Simulation summary

crystal; space group; theory; result
Zr2CuAu3; P4mm; DFT (r2SCAN); unit cell volume (6 atoms) 107.8 Å³
monoclinic RbSbOF4; P2_1/m, no. 11; r²SCAN+rVV10; unit cell volume (Z = 2) 216.3 Å³
Ba16Mn7TiO32; C2/m; r²SCAN+U; "unit cell volume (Z = 2) 1649 Å³; volume per atom 14.72 Å³"
trigonal Rb2Sn2BiAs; P3m1, no. 156; r²SCAN+rVV10; "unit cell volume (6 atoms) 219.0 Å³; volume per atom 36.50 Å³"
orthorhombic Pb3SnSe4; Pmm2, no. 25; PET-OMAD-S (machine-learned potential); "volume of the conventional unit cell 223.9 Å³; number of formula units Z 1"
orthorhombic SrMgSnSe4; Fdd2, no. 43; optB88-vdW; "conventional cell volume 6532 Å³; number of formula units Z 32; volume per atom 29.16 Å³"
CdHgSe2; P3m1; r²SCAN+D3(BJ); "cell volume 115.5 Å³; number of atoms in the cell 4; volume per atom 28.88 Å³"
tetragonal Zn2SnS4; I-4, no. 82; DFT (r2SCAN); "unit cell volume 313.7 Å³; number of atoms in the cell 14"
orthorhombic LaSbO4; Pbcn, no. 60; PBE+D3; "cell volume 376.1 Å³; number of atoms in the cell 24"
ScZrPd4Ga2; P-6m2; DFT (PBEsol); "cell volume V 133.4 Å³; number of formula units Z 1"
orthorhombic Pd2CoNi4; Imm2, no. 44; DFT (r2SCAN); unit-cell volume (Z = 2) 167.3 Å³
monoclinic Pb4Cd2S3Se3; C2/m, no. 12; hybrid DFT (HSE06); "unit-cell volume 620.6 Å³; number of formula units Z 2"
rhombohedral Sn2PSe2; R-3m, no. 166; r²SCAN+D3(BJ); "cell volume (hexagonal axes) 364.1 Å³; number of atoms in the cell 15; volume per atom 24.28 Å³"
orthorhombic Ca2In6SiGe; Amm2, no. 38; DFT (LDA); "unit cell volume 504.0 Å³; number of atoms in the cell 20; volume per atom 25.20 Å³"
rhombohedral Y2Ru3Ag; R-3m, no. 166; PET-OMat-S (machine-learned potential); "conventional cell volume (hexagonal axes) 333.7 Å³; number of formula units Z 3"
orthorhombic GaAl3N4; Pmm2, no. 25; DFT (r2SCAN); "volume of the unit cell 80.42 Å³; number of formula units Z 1; volume per atom 10.05 Å³"
SrHOI; P63mc; DFT (PBEsol); unit cell volume (8 atoms) 175.0 Å³
tetragonal BiOCl; -; r²SCAN+rVV10; "unit cell volume (6 atoms) 111.4 Å³; volume per atom 18.57 Å³"
tetragonal Er2Ti3Si4; P4_12_12, no. 92; DFT (r2SCAN); "cell volume V 631.8 Å³; number of formula units Z 4"
Y2S3; Pnma; DFT (r2SCAN); "cell volume V 432.9 Å³; number of formula units Z 4; volume per atom 21.65 Å³"
trigonal Na2MgSbBr; P-3m1, no. 164; optB86b-vdW; "cell volume V 283.3 Å³; number of formula units Z 2; volume per atom 28.33 Å³"
orthorhombic CuF; Cmcm, no. 63; DFT (r2SCAN); conventional cell volume (Z = 4) 97.20 Å³
tetragonal PtPd2Ga; P4/mmm, no. 123; r²SCAN-L; "unit cell volume 60.27 Å³; number of formula units Z 1; volume per atom 15.07 Å³"
trigonal La2CI2; P-3m1, no. 164; SevenNet-l3i5+D3(BJ) (machine-learned potential); "cell volume V 152.7 Å³; number of atoms in the cell 5"
tetragonal Hf2Ni2Au; P4/mbm, no. 127; DFT (PBEsol); "unit cell volume 155.2 Å³; number of formula units Z 2"
rhombohedral Ag2MnSeO6; R3, no. 146; DFT (r2SCAN); "unit-cell volume (hexagonal axes) 356.7 Å³; number of formula units Z 3"
cubic AlSe; Fm-3m, no. 225; MACE-MPA-0 (machine-learned potential); "conventional cell volume 162.4 Å³; number of atoms in the cell 8"
Co3Ni2Si5; C2/m; MACE-MPA-0 (machine-learned potential); "unit-cell volume 214.2 Å³; number of atoms in the cell 20"
rhombohedral CdScSbTe; R3m, no. 160; DFT (PBEsol); "unit cell volume (hexagonal axes) 413.4 Å³; number of atoms in the cell 12"
triclinic Hf2NbSe3Te3; P1, no. 1; rVV10; unit cell volume (9 atoms) 248.9 Å³
tetragonal Fe2InS2; I4/mmm, no. 139; MS-PBEl; cell volume V (10 atoms) 172.3 Å³
trigonal NaLaCdF6; P3, no. 143; DFT (r2SCAN); "cell volume (Z = 1) 118.0 Å³; volume per atom 13.11 Å³"